Sr₂YTaO₆ (P2₁/c), (101̄) surface plane, O termination above O and O, from the bulk band edges
functional: HSE06 hybrid DFT
surface electron affinity: 1.40 eV

Mn2CoO6 (P-31m), sheet, 2 layers
functional: HSE06+D3(BJ)
surface electron affinity: 6.64 eV

CsZnInP₂ (C2/m), (010) surface plane, t_film = 6.2 Å
functional: HISS
surface electron affinity: 3.42 eV

ZnSO₄ (Pnma), (011) surface plane, a half-occupied layer of ZnO₂ termination above O, from the bulk band edges
functional: HSE06 hybrid DFT
surface electron affinity: 3.30 eV